Computed values

According to r2SCAN, CuSrSb in P-6m2, no. 187 has a ρ(300 K) for 8 nm × 8 nm wire from r2SCAN of 120.7 micro-ohm cm.
According to r2SCAN, AlKGe in P4/nmm, no. 129 has a ρ(300 K) for 8 nm × 8 nm wire from r2SCAN of 99.3 micro-ohm cm.
According to r2SCAN, AlNb$_{4}$GeC$_{2}$ in P-6m2, no. 187 has a ρ(300 K) for 8 nm × 8 nm wire from r2SCAN of 25.1 micro-ohm cm.
According to r2SCAN, Co$_{2}$ThB$_{2}$C in I4/mmm, no. 139 has a ρ(300 K) for 8 nm × 8 nm wire from r2SCAN of 42.7 micro-ohm cm.
According to r2SCAN, Lu$_{3}$As$_{2}$Te in Immm, no. 71 has a ρ(300 K) for 8 nm × 8 nm wire from r2SCAN of 33.2 micro-ohm cm.
At the r2SCAN level, InTiHfC in P6$_{3}$mc, no. 186 shows a ρ(300 K) for 8 nm × 8 nm wire from r2SCAN of 18.8 micro-ohm cm.
At the r2SCAN level, GaCu$_{2}$Ba in R-3m, no. 166 shows a ρ(300 K) for 8 nm × 8 nm wire from r2SCAN of 22.9 micro-ohm cm.
According to r2SCAN, Zn$_{2}$Mg$_{2}$Sr in I4/mmm, no. 139 has a ρ(300 K) for 8 nm × 8 nm wire from r2SCAN of 18.9 micro-ohm cm.
At the r2SCAN level, ordered ThSb$_{0.5}$P$_{0.5}$ in R-3m, no. 166 shows a ρ(300 K) for 8 nm × 8 nm wire from r2SCAN of 58.8 micro-ohm cm.
At the r2SCAN level, Ru2GaAl2 in I4/mmm shows a ρ(300 K) for 8 nm × 8 nm wire from r2SCAN of 16.0 micro-ohm cm.
At the r2SCAN level, CrV$_{7}$B$_{8}$P$_{4}$ in P-6m2, no. 187 shows a ρ(300 K) for 8 nm × 8 nm wire from r2SCAN of 25.6 micro-ohm cm.
At the r2SCAN level, Ba2PtRhN2 in Pmmm shows a ρ(300 K) for 8 nm × 8 nm wire from r2SCAN of 5.8 micro-ohm cm.